First-principles data

triclinic C4H10BClN2O (P-1) / r2SCAN+rVV10 / bulk modulus: 12 GPa